DFT results

wurtzite GaN [P63mc], As on N's site next to Be on Ga's site / HSE06 (remark: As_N–Be_Ga can rearrange into a lower defect) / net spin moment at charge +2: 1 μ_B / net spin moment at charge +1: 0 μ_B / net spin moment at charge 0: 1 μ_B / net spin moment at charge -1: 0 μ_B
ordered Hf0.5Zr0.5O2 [No. 7], zirconium–oxygen divacancy, an ordered alloy / HSE06 (remark: the host may rearrange around v_O–v_Zr(+2); a lower state of v_O–v_Zr(+2) may be missing) / net spin moment at charge +2: 0 μ_B
4H-silicon carbide, interstitial H atom paired with a Sc atom occupying a Si lattice site / HSE06 / net spin moment at charge 0: 0 μ_B / net spin moment at charge -2: 0 μ_B
diamond-cubic germanium [No. 227], substitutional Te atom / HSE06 / net spin moment at charge +2: 0 μ_B
α-quartz silica [No. 154], Mg atom occupying a Si lattice site paired with a C atom occupying an O lattice site / HSE06 (remark: C_O–Mg_Si(+1) may not be converged) / net spin moment at charge +1: 1 μ_B
monoclinic hafnium oxide, Lu atom occupying a Hf lattice site paired with a Ca atom occupying a Hf lattice site / HSE06 (remark: the host may rearrange around Ca_Hf–Lu_Hf(0)) / net spin moment at charge 0: 1 μ_B
bixbyite In2O3 [Ia-3], N on O's site next to a vacancy of In / HSE06 / net spin moment at charge +4: 0 μ_B / net spin moment at charge +2: 0 μ_B / net spin moment at charge 0: 2 μ_B
monoclinic zirconia [No. 14], Ta atom occupying a Zr lattice site paired with an Al atom occupying a Zr lattice site / HSE06 / net spin moment at charge +1: 1 μ_B / net spin moment at charge 0: 0 μ_B / net spin moment at charge -1: 1 μ_B
cubic yttrium oxide [No. 206], interstitial H atom paired with the O vacancy / HSE06 (remark: the atom fills the vacancy) / net spin moment at charge +1: 0 μ_B
diamond cubic Si [Fd-3m], Au on Si's site next to interstitial vanadium (V, which isn't a vacancy) / HSE06 / net spin moment at charge +2: 2 μ_B / net spin moment at charge +1: 1 μ_B / net spin moment at charge 0: 2 μ_B / net spin moment at charge -1: 3 μ_B
monoclinic IGZO [No. 10], N atom occupying an O lattice site, an ordered alloy / HSE06 / net spin moment at charge 0: 1 μ_B / net spin moment at charge -1: 0 μ_B
zinc-blende Si0.5Ge0.5, B atom occupying a Ge lattice site paired with an As atom occupying a Si lattice site, an ordered alloy / HSE06 / net spin moment at charge 0: 0 μ_B